crystal  symmetry  method  Cv (T = 50 K) [J/(mol K)]  Cv (T = 100 K) [J/(mol K)]  Cv (T = 200 K) [J/(mol K)]  Cv (T = 298 K) [J/(mol K)]  Cv (T = 600 K) [J/(mol K)]  Cv (T = 1000 K) [J/(mol K)]
CrNdOS₂  C2/m  DFT-r2SCAN  17.5  51.5  92.0  107.5  120.0  123.0